Simulation summary

Formula & Space group & System & Theory & Remark & Result \\
\hline
CuTa$_{4}$Si & No. 97 & - & r²SCAN & - & absolute value of eQV_zz/h at the copper nucleus 16.4 MHz; highest-frequency Cu NQR line 8.21 MHz; V$_{zz}$ at the Si nucleus 2.21 ×10²¹ V/m²; EFG asymmetry (Si) 0.00 \\
NaSi & C2/c & - & HSE06 + spin-orbit coupling & - & n$_{i}$(900 K) 6.8e+15 per cm³ \\
melt-quenched amorphous SiN:H (65 at.% Si, 25 at.% N and 10 at.% H, ρ = 2.243 g/cm³) & - & - & r²SCAN+rVV10 & a learned potential made the glass; this method failed its lab check; its conductivities tend to be low & Allen-Feldman thermal conductivity at 600 K 0.784 W/m·K \\
sodium ruthenium fluoride (NaRuF5) & No. 15 & - & HSE & - & computed direct gap E$_{g}$^dir 2.77 eV \\
MgBa$_{2}$SbAs & No. 36 & - & HSE06 + spin-orbit coupling & - & S$_{a}$ (undoped, 600 K) -458 μV K⁻¹; S$_{a}$ (undoped, 900 K) -371 μV K⁻¹; intrinsic b-axis thermopower at 600 K 123 μV K⁻¹; intrinsic b-axis thermopower at 900 K 63 μV K⁻¹; undoped thermopower at 900 K with ∇T along c -158 μV K⁻¹ \\
WTaFeMnSr$_{2}$Ba$_{2}$O$_{12}$ & No. 146 & - & r²SCAN & - & E$_{form}$ -2.85 eV/atom \\
Td-WTe$_{2}$ & - & absolute temperature 600 K & r²SCAN+rVV10 & - & median speed of the phonons responsible for heat conduction along the easiest heat-flow direction 1.9 km s⁻¹; median τ$_{ph}$ (heat carriers, highest-κ direction) 10 ps \\
TiV2Sn & P42/mmc & - & r²SCAN & - & elastic tensor component C$_{11}$ 233 GPa; elastic tensor component C$_{12}$ 55.6 GPa; elastic tensor component C$_{13}$ 66.6 GPa; elastic tensor component C$_{33}$ 183 GPa; elastic tensor component C$_{44}$ 49.5 GPa; elastic tensor component C$_{66}$ 44.7 GPa \\
Bi$_{2}$TbLi$_{3}$ & No. 164 & - & r²SCAN & - & V$_{zz}$ at the Bi nucleus 1.99 ×10²¹ V/m²; EFG asymmetry (Bi) 0.00; absolute value of eQV_zz/h at the bismuth nucleus 20.3 MHz; highest-frequency Bi NQR line 3.38 MHz \\
Ti3TaN & Pm-3m & - & r²SCAN & - & V$_{zz}$ at the Ti nucleus -5.92 ×10²¹ V/m²; EFG asymmetry (Ti) 0.00; absolute value of eQV_zz/h at the titanium nucleus 35.4 MHz; highest-frequency Ti NQR line 7.58 MHz; V$_{zz}$ at the Ta nucleus 0.00 ×10²¹ V/m²; V$_{zz}$ at the N nucleus 0.00 ×10²¹ V/m² \\
PtIr$_{3}$La$_{2}$P$_{4}$ & No. 115 & - & r²SCAN & - & partial DOS of La 5d states at E$_{F}$ per eV and La atom 0.38; partial DOS of La 4f states at E$_{F}$ per eV and La atom 0.079; partial DOS of Ir 5d states at E$_{F}$ per eV and Ir atom 0.40; partial DOS of Pt 5d states at E$_{F}$ per eV and Pt atom 0.49; partial DOS of P 3p states at E$_{F}$ per eV and P atom 0.21 \\
Ti$_{3}$La$_{4}$O$_{12}$ & No. 148 & - & r²SCAN & - & density 6.32 g/cc; energy relative to the most stable decomposition products 10 meV atom⁻¹; cohesive energy (E$_{coh}$) 7.00 eV/atom \\
Cu3NbTe4 & P3m1 & - & r²SCAN+rVV10 & - & max. atomic moment 1.09 Bohr magnetons; saturation magnetisation μ_0M_s 0.00 T; unsigned degree of spin polarisation at E$_{F}$ 0.00 %; magnetic energy difference ΔE = E$_{other}$ − E$_{FM}$ (lowest-energy other order) -10 meV per magnetic atom \\
SnCa$_{3}$ & No. 194 & point defect $\mathrm{V_{Sn}}^{0}$, Sn-rich environment, 24 atoms per supercell & PET-OMat-S (machine-learned potential) & - & formation energy E$_{f}$ 3.35 eV \\
Ag$_{2}$BaGeSe$_{2}$S$_{2}$ & No. 5 & - & r²SCAN and r²SCAN+rVV10 & - & n for E ∥ (θ = 60° from z, φ = 0° from x) 2.428; n for E ∥ (θ = 30° from z, φ = 180° from x) 2.586; n$_{b}$ 2.659 \\
In0.25Ga0.75P/GaAs0.3125P0.6875 on GaAs(110) & - & - & HSE06 + spin-orbit coupling & - & conduction band lineup (GaAs$_{0.3125}$P$_{0.6875}$ measured from In$_{0.25}$Ga$_{0.75}$P) -0.013 eV; valence band lineup (In$_{0.25}$Ga$_{0.75}$P measured from GaAs$_{0.3125}$P$_{0.6875}$) -0.194 eV; computed energy gap of In$_{0.25}$Ga$_{0.75}$P 1.899 eV; computed energy gap of GaAs$_{0.3125}$P$_{0.6875}$ 1.692 eV \\